DFT results

FeIZr (No. 164) / r²SCAN+rVV10 / density 6.37 g/cc / decomposition energy (negative if stable) 127 meV per atom / cohesive energy Ec 4.62 eV atom⁻¹ / N(EF) 0.14 per eV per atom
B4Co4Gd (No. 86) / r²SCAN / density 7.99 g/cc / cohesive energy Ec 5.72 eV atom⁻¹ / N(EF) 0.365 per eV per atom
Ag2BaTiSe4 (I222) / GGA-PBE / density 5.35 g/cc / decomposition energy (negative if stable) 17 meV per atom / cohesive energy Ec 3.81 eV atom⁻¹
Ag3LiTe2 (No. 2) / r²SCAN+rVV10 / density 7.27 g/cc / decomposition energy (negative if stable) 22 meV per atom / cohesive energy Ec 3.02 eV atom⁻¹
In4LiPd6Zn (No. 164) / r²SCAN / density 9.90 g/cc / decomposition energy (negative if stable) 8 meV per atom / cohesive energy Ec 3.69 eV atom⁻¹ / N(EF) 0.34 per eV per atom
ZrO2 (P42/nmc) / vdW-DF3-opt2 / density 6.06 g/cc / decomposition energy (negative if stable) 24 meV per atom; vs measured: density = 6.1 g/cm³ (tetragonal)
beta-BiCsS2 (No. 14) / r²SCAN+rVV10 / density 5.07 g/cc / decomposition energy (negative if stable) 30 meV per atom / cohesive energy Ec 3.27 eV atom⁻¹
ReNiOs (Ama2) / r²SCAN / density 18.47 g/cc / decomposition energy (negative if stable) 4 meV per atom / cohesive energy Ec 6.84 eV atom⁻¹ / N(EF) 0.45 per eV per atom
YI3 (yttrium triiodide) (No. 193) / r²SCAN+rVV10 / density 4.47 g/cc / cohesive energy Ec 3.75 eV atom⁻¹; vs measured: YI3 (R-3): cohesive energy = 3.46 eV per atom (heats of formation); YI3 (trigonal, R-3): density = 4.62 g/cm³
CuOSeY (No. 129) / r²SCAN+rVV10 / density 6.37 g/cc / decomposition energy (negative if stable) 8 meV per atom / cohesive energy Ec 5.72 eV atom⁻¹
Cs2KP (F-43m) / r²SCAN+rVV10 / density 3.82 g/cc / decomposition energy (negative if stable) 35 meV per atom / cohesive energy Ec 1.84 eV atom⁻¹
P2Pd2Tb (No. 164) / r²SCAN / density 8.05 g/cc / decomposition energy (negative if stable) 42 meV per atom / N(EF) 0.50 per eV per atom
NeBe3AlF9 (R32) / r²SCAN / density 2.06 g/cc / decomposition energy (negative if stable) 20 meV per atom / cohesive energy Ec 4.98 eV atom⁻¹
YGaF6 (R-3) / r²SCAN+rVV10 / density 4.15 g/cc / decomposition energy (negative if stable) 61 meV per atom / cohesive energy Ec 5.27 eV atom⁻¹
KNaCuAs (Pmma) / GGA-PBEsol / density 3.48 g/cc
NaSe3Ti2 (No. 164) / r²SCAN / density 4.77 g/cc / decomposition energy (negative if stable) 49 meV per atom / cohesive energy Ec 4.31 eV atom⁻¹ / N(EF) 0.71 per eV per atom
cubic gallium monophosphide / GGA-PBEsol / density 4.161 g/cc / mean nearest-neighbour distance 2.354 Å / cell length a 5.437 Å / mean Ga-site bond distance (CN = 4) 2.354 Å; vs measured: density = 4.13 g/cm³ (zincblende, 300 K), a = 5.451 Å (zincblende, 300 K)
CrO2 (I4/m) / r²SCAN+U / density 3.98 g/cc / N(EF) 0.287 per eV per atom; vs measured: CrO2 (rutile, P42/mnm): density = 4.89 g/cm³ (X-ray density)
F7FeSn (No. 36) / GGA-PBE / density 3.51 g/cc / decomposition energy (negative if stable) 32 meV per atom / cohesive energy Ec 4.05 eV atom⁻¹
C4O5Ti (No. 1) / r²SCAN+rVV10 / density 2.58 g/cc / cohesive energy Ec 6.30 eV atom⁻¹
Ag3AuBr6 (No. 10) / HSEsol / density 6.06 g/cc / decomposition energy (negative if stable) 60 meV per atom
BPdZr (No. 216) / r²SCAN / density 7.67 g/cc / decomposition energy (negative if stable) 565 meV per atom / cohesive energy Ec 5.69 eV atom⁻¹ / N(EF) 0.76 per eV per atom
SrCdHf2O6 (R3) / r²SCAN+rVV10 / density 7.88 g/cc / decomposition energy (negative if stable) 65 meV per atom / cohesive energy Ec 6.60 eV atom⁻¹
Ca2FeN2 (C2/m) / r²SCAN / density 3.49 g/cc / decomposition energy (negative if stable) -27 meV per atom / cohesive energy Ec 4.58 eV atom⁻¹
PdS (P4/mmm) / r²SCAN+rVV10 / density 4.87 g/cc / decomposition energy (negative if stable) 367 meV per atom / cohesive energy Ec 3.86 eV atom⁻¹ / N(EF) 0.57 per eV per atom; vs measured: PdS (P42/m): density = 6.7 g/cm³ (300 K), cohesive energy = 724 kJ/mol (heats of formation)
Rb3TaTe4 (No. 114) / GGA-PBE / density 4.33 g/cc / decomposition energy (negative if stable) -62 meV per atom / cohesive energy Ec 3.31 eV atom⁻¹
β-strontium carbodiimide (No. 166) / r²SCAN+rVV10 / density 3.12 g/cc / decomposition energy (negative if stable) -391 meV per atom / cohesive energy Ec 5.82 eV atom⁻¹
F4LiNi (No. 65) / r²SCAN / density 3.93 g/cc / decomposition energy (negative if stable) 7 meV per atom / cohesive energy Ec 4.01 eV atom⁻¹
Chevrel-phase CuMo6Se8 / r²SCAN / density 6.84 g/cc / decomposition energy (negative if stable) 62 meV per atom / cohesive energy Ec 4.39 eV atom⁻¹ / N(EF) 0.65 per eV per atom
Y6Rh2Sn (Immm), no spin / r²SCAN / density 6.01 g/cc / cohesive energy Ec 4.99 eV atom⁻¹ / N(EF) 0.659 per eV per atom
Hf3Ni3Sb4 (No. 38) / r²SCAN+rVV10 / density 9.46 g/cc / decomposition energy (negative if stable) 23 meV per atom / cohesive energy Ec 5.23 eV atom⁻¹ / N(EF) 0.08 per eV per atom
B2H14N2Zn2 (No. 1) / GGA-PBE / density 1.33 g/cc / decomposition energy (negative if stable) 79 meV per atom / cohesive energy Ec 3.02 eV atom⁻¹